Simulation summary

| Crystal | Space group | Method | Result |
|---|---|---|---|
| Ba2MgMoO6 | Fm-3m | r2SCAN meta-GGA | average second-order on-site IFC of Ba atoms 117 N/m; average second-order on-site IFC of Mg atoms 137 N/m; average second-order on-site IFC of Mo atoms 562 N/m; average second-order on-site IFC of O atoms 182 N/m |
| Sc3Ni20B6 | Fm-3m | r2SCAN meta-GGA | average second-order on-site IFC of Sc atoms 155 N/m; average second-order on-site IFC of Ni atoms 174 N/m; average second-order on-site IFC of B atoms 155 N/m |
| SrNi2TeO6 | R3 | r2SCAN+U | average second-order on-site IFC of Sr atoms 153 N/m; average second-order on-site IFC of Ni atoms 160 N/m; average second-order on-site IFC of Te atoms 715 N/m; average second-order on-site IFC of O atoms 211 N/m |
| Y4GeTe4 | C2/m | r2SCAN+rVV10 | average second-order on-site IFC of Y atoms 104 N/m; average second-order on-site IFC of Ge atoms 113 N/m; average second-order on-site IFC of Te atoms 88 N/m |
| La2O2(SeO4) | C2/c | r2SCAN meta-GGA | average second-order on-site IFC of La atoms 186 N/m; average second-order on-site IFC of Se atoms 950 N/m; average second-order on-site IFC of O atoms 215 N/m |
| Ca2NI | P6_3/mmc | r2SCAN meta-GGA | average second-order on-site IFC of Ca atoms 97 N/m; average second-order on-site IFC of N atoms 96 N/m; average second-order on-site IFC of I atoms 66 N/m |
| Bi5Al3Cl12 | R-3c | r2SCAN+rVV10 | average second-order on-site IFC of Bi atoms 89 N/m; average second-order on-site IFC of Al atoms 257 N/m; average second-order on-site IFC of Cl atoms 87 N/m |
| Mn2FeGaO6 | P1 | r2SCAN+U | average second-order on-site IFC of Mn atoms 304 N/m; average second-order on-site IFC of Fe atoms 227 N/m; average second-order on-site IFC of Ga atoms 246 N/m; average second-order on-site IFC of O atoms 198 N/m |